DFT results

| compound | space group | functional | result |
|---|---|---|---|
| Ir$_3$La$_6$P | P2$_1$/m | r2SCAN | electron occupation of the 3p subshell per phosphorus atom 3.9; occupied P 3p band center relative to the Fermi level -2.51 eV |
| Ni$_4$BaO$_8$ | R$\bar{3}$m | r²SCAN+U | dω_max/dP 3.0 cm-1/GPa; Gruneisen parameter of the highest phonon mode 0.43; minimum mode Grüneisen parameter γ$_{min}$ (ω ≥ 50 cm-1) -0.11; bulk modulus (K) 94 GPa |
| Au$_2$Ba$_3$ | R$\bar{3}$m | r²SCAN+rVV10 | D(E$_F$) with spin-orbit interaction 0.36 per eV per atom |
| W$_2$InScO$_8$ | P$\bar{3}$m1 | r²SCAN+U | low-frequency dielectric constant 24.7 |